Simulation summary

ZrIrZnIn (F-43m), +1% uniaxial strain along [110] by DFT (PBEsol) → lowest optical phonon at the zone centre (negative if imaginary) 98.79 cm⁻¹
Sr2Ni3Sb4 (P-4m2) by DFT (PBEsol) → lowest optical phonon at the zone centre (negative if imaginary) -42.49 cm⁻¹
ordered Cd0.75Zn0.25S (P-43m) by DFT (r2SCAN) → lowest optical phonon at the zone centre (negative if imaginary) 54.50 cm⁻¹, mean lattice thermal conductivity at 300 K 11.06 W/(m K), mean lattice thermal conductivity at 300 K with a single isotope of each element 11.70 W/(m K)
KRbAuBr3I (Pm) by DFT (r2SCAN) → lowest optical phonon at the zone centre (negative if imaginary) 39.02 cm⁻¹
Mg3Y3AuSi2 (P-62m) by DFT (r2SCAN) → lowest optical phonon at the zone centre (negative if imaginary) 97.74 cm⁻¹
YRuSi (P4/nmm) by DFT-LDA → lowest optical phonon at the zone centre (negative if imaginary) 130.7 cm⁻¹
τ-manganese aluminum (P4/mmm), -2.4% (110) biaxial strain, out-of-plane dimension fixed by HSE03 (remark: doubtful) → lowest optical phonon at the zone centre (negative if imaginary) 260.1 cm⁻¹
YPtAuAg (I-4m2), +0.5% [001] uniaxial strain by PET-OMat-S (machine-learned potential) → lowest optical phonon at the zone centre (negative if imaginary) 85.96 cm⁻¹
PbGeTe4 (I422), +1% biaxial strain in the (001) plane by hybrid DFT (HSE06) → lowest optical phonon at the zone centre (negative if imaginary) -110.5 cm⁻¹
BaLaZn2Si2 (P-3m1), +2% (0001) biaxial strain, out-of-plane dimension fixed by SevenNet-l3i5 (machine-learned potential) → lowest optical phonon at the zone centre (negative if imaginary) 51.08 cm⁻¹
MgLaScIn (F-43m) by SG4 → lowest optical phonon at the zone centre (negative if imaginary) 124.3 cm⁻¹
beta-GaSe (P63/mmc), -1% biaxial strain in the (10-10) plane by HSE06+D3 → lowest optical phonon at the zone centre (negative if imaginary) 11.91 cm⁻¹
BeCdSn2SbAs3 (Cm), -2.4% biaxial strain in the (001) plane by DFT (r2SCAN) → lowest optical phonon at the zone centre (negative if imaginary) 53.15 cm⁻¹
CuB2O4 (C2/c) by DFT (r2SCAN) (remark: not the ground state) → lowest optical phonon at the zone centre (negative if imaginary) 144.1 cm⁻¹
Mo2W2Se7S (Cm), -1% [001] uniaxial strain by r2SCAN+D3(BJ) → lowest optical phonon at the zone centre (negative if imaginary) 24.63 cm⁻¹
YGaN2 (I-42d) by DFT (PBEsol) → lowest optical phonon at the zone centre (negative if imaginary) 165.5 cm⁻¹, mean electronic relative permittivity 7.387, long-wavelength refractive index (mean over directions) 2.718, birefringence (extraordinary less ordinary index) -0.226